Calculated properties

r2SCAN+rVV10 run on Ca3BiN(110) covered by rhombohedral BaTiO3(11-20) finished: separation work = 1.01 J/m2, minimum interfacial distance = 2.22 Å
r2SCAN+rVV10 run on Pa-3 PdAs2(100) on Imma Zn2SnO4(001) [spinel (100)] (remark: this method failed a lab check: work of separation) finished: separation work = 1.09 J/m2
r2SCAN+rVV10 run on Pb2O3(100) covered by InGaSb2(100) [zincblende (110)] finished: separation work = 0.646 J/m2, minimum interfacial distance = 1.77 Å, interface dipole potential step ΔV = -0.0932 eV
r2SCAN+rVV10 run on Si3Ge(112) [diamond structure (110)] covered by Rb3AuO(110) finished: separation work = 0.561 J/m2, minimum interfacial distance = 3.58 Å